First-principles data

crystal, space group, system, functional, remark, result
CsTmS2, "P6_3/mmc, No. 194", -, r2SCAN+rVV10, -, C11 89.9 GPa; C12 29.7 GPa; C13 27.6 GPa; C33 101 GPa; C44 28.2 GPa
γ-molybdenum monocarbide, "P-6m2, No. 187", n-type conduction, HSE06 + spin-orbit coupling, -, thermoelectric power (TEP) at 900 K with doping of 1e+18 per cubic centimetre 19 uV/K; thermoelectric power (TEP) at 900 K with doping of 1e+19 per cubic centimetre 19 uV/K; thermoelectric power (TEP) at 900 K with doping of 1e+20 per cubic centimetre 19 uV/K; thermoelectric power (TEP) at 900 K with doping of 1e+21 per cubic centimetre 18 uV/K
Y5Au2Si2, "Cmce, No. 64", -, r2SCAN meta-GGA, -, unscreened Drude plasma frequency ħω_p 2.21 eV; lowest unscreened intraband plasma energy over electric-field directions 1.40 eV; lowest plasmon excitation energy 13.57 eV; plasmonic quality factor −ε_1/ε_2 at 633 nm 0.05; total solar absorptance of an opaque surface 47 %; luminous transmittance T_lum for a 10 nm thin film 35 %
Pb3CdSn2S6, "C2/m, No. 12", -, DFT (PBEsol), without LO-TO splitting, maximum zone-center phonon frequency (no LO-TO splitting) 242 1/cm
CsFeScF6, C2, -, r2SCAN+U, -, n(F 2p) per atom summed over filled states 5.7; normalized first moment of the occupied F 2p projected density of states about the VBM -5.01 eV
hexagonal LiPd(10-10) contact to cubic MgAl2O4(110), -, -, r2SCAN+rVV10 with HSE06 band edges, this method failed a lab check: a barrier's change between two metals on one substrate, E_c − E_F at the interface 2.66 eV; E_F − E_v at the interface 4.61 eV
Ag3AuIn, "Pnma, No. 62", -, r2SCAN meta-GGA, -, Ag 4d PDOS at E_F (states/eV/Ag atom) 0.051; Au 5d PDOS at E_F (states/eV/Au atom) 0.082; In 5s PDOS at E_F (states/eV/In atom) 0.16; In 5p PDOS at E_F (states/eV/In atom) 0.47
CsTmSiS4, P212121, at 600 K, r2SCAN+rVV10, -, wavenumber below which modes carry 50% of the heat in a polycrystal with 100 nm grains 43 1/cm; wavenumber below which modes carry 90% of the heat in a polycrystal with 100 nm grains 176 1/cm
Bi2CoTe5, "I4/mmm, No. 139", -, r2SCAN+rVV10, -, volume per atom 30 Å3/atom
WMnCo2, "Fm-3m, No. 225", -, r2SCAN meta-GGA, -, spontaneous magnetization 1.54 T; P(E_F) 34 %
CaYGa2, Amm2, -, r2SCAN meta-GGA, "metallic, and in good metals electrons carry most of the heat", K/G 1.42; P-wave velocity V_P 4.90 km/s; transverse sound velocity 2.96 km/s; Debye-averaged speed of sound 3.27 km/s; Debye temperature T_D 333 K; theoretical minimum κ_L 0.71 W/m·K
(101) LiSrBi surface, "Pnma, No. 62", terminated by Bi over 2 Sr, r2SCAN+rVV10, -, outward displacement of the outermost Bi atoms relative to the slab centre -0.12 Å
CaGa3, "P6_3/mmc, No. 194", -, r2SCAN meta-GGA, -, formation energy -0.4 eV/atom
RbHg2, Imma, -, r2SCAN meta-GGA, -, C44 7.4 GPa; C55 7.6 GPa; C66 6.9 GPa
C9H11N3O2, "P-1, No. 2", -, r2SCAN+rVV10 shifted to the HSE06 gap, -, direct absorption onset at α = 1 μm⁻¹ 4.52 eV; computed absorption edge offset above E_g 0.02 eV; direct absorption onset at α = 10 μm⁻¹ 4.53 eV; optical absorption coefficient for vertical transitions at a wavelength of 589 nm 0.00 per μm; ideal solar cell efficiency for a 0.5 μm thick absorber with direct absorption only 0.0 %
PbBe3TeSSe2, Cm, -, DFT (PBEsol), -, incompressibility 59 GPa
bismuth dioxide, "Pmc2_1, No. 26", -, r2SCAN meta-GGA, -, ε_inf 5.54; lattice contribution to the static dielectric constant 10.6; RI 2.35; n_max − n_min 0.218; reflectivity below the band gap 0.163; electronic polarizability 7.56 Å³ per formula unit
HgZn4Te5, "R3m, No. 160", "+3% uniaxial strain along [1-100], other dimensions held", MACE-MPA-0 (machine-learned potential), -, strain energy E_s 5.965 meV atom⁻¹; σ_uniaxial (tensile > 0) 1.987 GPa
aragonite CaCO3, Pnma, Y on Ca's site, r2SCAN with HSE06 band edges, further charges may be stable, transition level (1+/1−) above E_v 4.34 eV; transition level (1+/1−) below E_c 1.87 eV
Y2ScInN4, "Cmmm, No. 65", +1.2% biaxial strain in the (001) plane, WC, -, computed bandgap 0.7 eV
Ba2CuOsO6, "I4/mmm, No. 139", -, r2SCAN meta-GGA, -, mean-field transition temperature T_MF 263 K; paramagnetic Curie–Weiss temperature 262 K
BaPdTe, I41md, -, r2SCAN+rVV10, -, minimum palladium–tellurium bond distance d_min 2.69 Å; minimum barium–palladium bond distance d_min 3.53 Å
CaF2, Fm-3m, vacancy of Ca next to interstitial F, r2SCAN meta-GGA, the host may rearrange around v_Ca–F_i(+2); the host may rearrange around v_Ca–F_i(+1), double donor level (2+/1+) above E_v -0.41 eV
GaAl2B2Sb5, "R3m, No. 160", -1.5% uniaxial strain along [0001], DFT (PBEsol), -, lowest zone-centre optic mode frequency (negative when imaginary) 34.37 1/cm